Computed values

r2SCAN meta-GGA predicts that HfB2O5 [#60] has an εs of 7.7. r2SCAN + SOC predicts that BaMoON2 [C2221] (remark: The undoped crystal's own electrons and holes change the coefficient by 10 μV/K or more up to 10¹⁸ per cm³ at 900 K, and the second set's often at heavier doping and lower temperature too. Those values hang on the gap, and on giving electrons and holes the same relaxation time. r2SCAN usually makes a gap too narrow. HSE06 gives these bands a gap of 1.85 eV) has a Seebeck coefficient along a at zero doping and T = 600 K of -505 μV/K, a Seebeck coefficient along a at zero doping and T = 900 K of -409 μV/K, a Sb (undoped, 600 K) of -668 μV/K, a Sb (undoped, 900 K) of -469 μV/K, an intrinsic c-axis thermopower at 600 K of -504 μV/K and an intrinsic c-axis thermopower at 900 K of -459 μV/K. r2SCAN meta-GGA predicts that Cr3AsN [#140] has a N quadrupolar coupling magnitude of 0.103 MHz and a highest N NQR frequency of 0.078 MHz. r2SCAN+U gives Sr3LaCo2O8 [#8] (remark: has imaginary modes; without LO-TO splitting) a maximum zone-center phonon frequency (no LO-TO splitting) of 604 cm⁻¹. r2SCAN+rVV10 gives HgBeTe2 [P-4m2] a band gap pressure coefficient of -51.9 meV/GPa, a calculated bandgap volume deformation potential αV of 2.67 eV, a calculated change in the smallest direct energy gap per unit volumetric strain of -3.20 eV and a B of 51.4 GPa. DFT-LDA gives GaAl3N3Sb [#38] a DOS within ~0.2 eV of EF of 0.145 states/eV per atom. r2SCAN meta-GGA predicts that Au4In2AlSn3 [#156] has a mean atomic volume of 22.8 Å³/atom. r2SCAN+rVV10 gives tetragonal CoPt(101) on top of hexagonal VP(10-10) a work of separation per unit area of 3.47 J/m^2, a closest atomic contact across the interface of 2.17 Å and a contact potential difference V_CPD of 0.32 eV. r2SCAN meta-GGA gives PdIrTe3 [#36] an elastic tensor component C44 of 37.0 GPa, an elastic tensor component C55 of 42.9 GPa and an elastic tensor component C66 of 34.3 GPa. r2SCAN meta-GGA predicts that Ti6RhSb2 [#189] has a R at λ = 450 nm of 49 %, a R at λ = 550 nm of 50 %, a R at λ = 633 nm of 56 % and a R at λ = 650 nm of 57 %. r2SCAN meta-GGA predicts that Co3CrN4 [#121] has a modulus of rigidity of 53.0 GPa, an elastic modulus (E) of 144 GPa, a Poisson's ratio ν of 0.36, a crystal density of 5.92 g/cc, a B of 168 GPa and a universal anisotropy index (5G_V/GR + KV/KR − 6) of 1.1. r2SCAN+rVV10 gives BaAu2GeSe4 [#23] a bulk elastic modulus of 34 GPa. r2SCAN meta-GGA predicts that Be4AlC2N [#156] has a mean atomic volume of 7.7 Å³/atom. In the lab, YTaO4 (phase not stated) shows an optical gap of 5.0 eV (luminescence excitation spectrum). DFT (PBEsol) gives YTaO4 [#36] a calculated VBM–CBM gap of 3.54 eV. r2SCAN meta-GGA gives Pd5SnSe [#123] a bulk elastic modulus of 141 GPa. r2SCAN meta-GGA predicts that MgAu6Zn8 [#148] has a magnesium electric field gradient (Vzz) of 2.34 ×10²¹ V/m², an electric field gradient asymmetry η at the magnesium nucleus of 0.00, a Mg quadrupolar coupling magnitude of 11.3 MHz and a highest Mg NQR frequency of 3.38 MHz. r2SCAN shifted to the HSE06 gap + SOC predicts that SrPbGa4O8 [#44] has a direct absorption edge (α = 1 μm⁻¹) of 4.42 eV, a calculated optical absorption onset relative to Eg of 0.02 eV, a direct absorption edge (α = 10 μm⁻¹) of 4.49 eV, an absorption coefficient at 589 nm from direct transitions of 0.00 per μm and a theoretical maximum power conversion efficiency of a 0.5 μm thick solar cell from direct absorption of 0.0 %. r2SCAN meta-GGA gives ScZrTc4 [#216] a mean atomic volume of 16.9 Å³/atom. evGW0@r2SCAN gives C6Br4O6Ru2 [#12] (at 4 GPa) a calculated VBM–CBM gap of 4.77 eV. r2SCAN meta-GGA predicts that Ti4AlCN2 [#194] has a highest phonon energy ħω_max of 87 meV. r2SCAN meta-GGA gives Y6NiIr5 [#65] a Fermi-level density of states g(EF) in the presence of SOC of 0.42 per eV per atom and an atomisation energy per atom including spin-orbit effects of 5.84 eV per atom. r2SCAN+U predicts that Ba2CeReO6 [C2/m] has an effective hole mass mh along the reciprocal axis a* of 0.66 m0, a hole effective mass along c of 1.3 m0 and a hole mass along the b-axis of 1.3 m0. r2SCAN meta-GGA predicts that SrSi2O5 [#64] (at 600 K) has a lattice thermal conductivity κL in the a direction of 4.6 W/(m K), a lattice thermal conductivity along the b axis of 3.8 W/(m K) and a lattice part of the thermal conductivity along c of 1.9 W/(m K). HSE06 hybrid DFT gives BaSc2S4O12 [P-1] a calculated VBM–CBM gap of 5.21 eV. r2SCAN meta-GGA gives Ti5Sb3N [#193] a formation energy from the elements of -0.83 eV per atom. HSE06 hybrid DFT gives the (11-20) facet of BaMgAsH [#156] (9.0 Å film) an extent of the slab's atomic coordinates along the surface normal of 8.965 Å and a shortest interatomic distance of 1.808 Å. r2SCAN meta-GGA gives Mg8NiIn2 [Immm] an elastic tensor component C44 of 30.8 GPa, an elastic tensor component C55 of 18.3 GPa and an elastic tensor component C66 of 38.6 GPa. r2SCAN+rVV10 gives the 121Sb Mössbauer resonance in La4Sb3Te [#139] a mean IS (vs. InSb) of 1.11 mm/s. r2SCAN shifted to the HSE06 gap gives Na3PuO4(OH)2 [#43] a refractive index at 589 nm for light polarized along a of 1.80, a refractive index for 589 nm light polarised parallel to the b-axis of 1.87 and a RI at 589 nm (along c) of 1.94. HSE06 hybrid DFT gives K3NdPm2Te6 [C2/m] (remark: 4f levels left out) a calculated VBM–CBM gap of 1.86 eV. r2SCAN meta-GGA gives PbFCl-type LaSeF [P4/nmm] a mean atomic volume of 20.6 Å³/atom. r2SCAN meta-GGA predicts that Ti2O(PO4)2·H2O [#4] has a formation energy from the elements of -2.53 eV per atom.